Q: What does r2SCAN give for inverse perovskite Sc3AlC?
A: The B0 is 106 GPa.

In experiments on Ba2YCu4O8 (Cmmm), the bulk modulus is 118 GPa (powder, neutron diffraction).
Q: What does r2SCAN give for Y-124 (Ba2YCu4O8)?
A: The B0 is 119 GPa.

Q: What does PBEsol give for YAgTeSe [Cmm2]?
A: The B0 is 51 GPa.

Q: What does MACE-MPA-0 (machine-learned potential) give for D019 Mn3Ga [P63/mmc]?
A: The B0 is 83 GPa.

Task: estimate the r²SCAN+rVV10 result for Au2Zn3 [P-3m1].
Answer: B0 117 GPa

Q: What does r²SCAN+rVV10 give for Cu2CdSnTeSe3 [Cm]?
A: The B0 is 60 GPa.

Q: What does r²SCAN+rVV10 give for hexagonal NiSe [P63/mmc]?
A: The B0 is 101 GPa.

Q: What does r2SCAN give for Hf2MnAg [P4/mmm]?
A: The B0 is 138 GPa.

Q: What does r2SCAN give for Ba3YMg4 [P4/mmm]?
A: The B0 is 21 GPa.

Q: What does PBEsol give for CaMg3Sb2N6 [P1]?
A: The B0 is 112 GPa.

Task: estimate the r2SCAN result for TiTaMn [I4mm].
Answer: B0 189 GPa

Q: What does r2SCAN give for GeV2S4 [C2/m]?
A: The B0 is 61 GPa.

Q: What does r2SCAN give for AgCrS2 [R-3m]?
A: The B0 is 77 GPa.

Q: What does PBEsol give for AgZnAsSe4 [I-4]?
A: The B0 is 40 GPa.

Task: estimate the r2SCAN result for Sr2GeO4 [P21/c].
Answer: B0 88 GPa

Task: estimate the r²SCAN+rVV10 result for La6Sb5P [C2/m].
Answer: B0 60 GPa